Calculated properties

DFT-r2SCAN run on Ti3VC2P2 (P3m1), neutral vanadium-on-titanium antisite (site 3 of 3), 32-atom supercell finished: average outward displacement of the defect's nearest neighbors = -0.029 angstrom, largest displacement of a host atom = 0.039 angstrom
DFT-r2SCAN run on VAgAl2 (P4/mmm), neutral Al-on-Ag antisite, 32-atom cell finished: average outward displacement of the defect's nearest neighbors = -0.019 angstrom, largest displacement of a host atom = 0.068 angstrom
DFT-r2SCAN run on RhCo2Al4 (R-3m), neutral V_Co defect, 28-atom supercell finished: average outward displacement of the defect's nearest neighbors = 0.050 angstrom, largest displacement of a host atom = 0.187 angstrom
DFT-r2SCAN run on TaMnCo2 (Fm-3m), neutral Mn vacancy, 32-atom cell finished: average outward displacement of the defect's nearest neighbors = 0.020 angstrom, largest displacement of a host atom = 0.048 angstrom